## Bi3 In4 Sn4 (space group P-1, No. 2)
r²SCAN+rVV10 results
density of states at the Fermi level: 0.47 per eV per atom

## C2 Co1 Lu1 (space group Amm2, No. 38)
r2SCAN results
density of states at the Fermi level: 0.38 per eV per atom

## Ag2 Ba1 Mg2 (space group I4/mmm, No. 139)
r2SCAN results
density of states at the Fermi level: 0.50 per eV per atom

## Ga1 N1 Sc2 (space group R-3m, No. 166)
r2SCAN results
density of states at the Fermi level: 0.46 per eV per atom

## Cu1 Ni2 S3 (space group Fdd2, No. 43)
r2SCAN results
density of states at the Fermi level: 0.63 per eV per atom

## Ag2 In3 Rh1 Y3 (space group P-62m, No. 189)
r2SCAN results
density of states at the Fermi level: 0.64 per eV per atom

## TiV4Mo3 (space group P4/mmm)
r2SCAN results
density of states at the Fermi level: 0.96 per eV per atom

## As1 P3 S2 Sc6 (space group C2/m, No. 12)
r2SCAN results
density of states at the Fermi level: 0.28 per eV per atom

## DyPdSn (space group Pnma)
r2SCAN results
density of states at the Fermi level: 0.43 per eV per atom

## Al5 Au3 Sc2 (space group Cmc21, No. 36)
r2SCAN results
density of states at the Fermi level: 0.28 per eV per atom

## Au7 Ga2 Zn2 (space group C2/m, No. 12)
r2SCAN results
density of states at the Fermi level: 0.28 per eV per atom

## As3 Bi1 (space group Pmm2, No. 25)
r²SCAN+rVV10 results
density of states at the Fermi level: 0.086 per eV per atom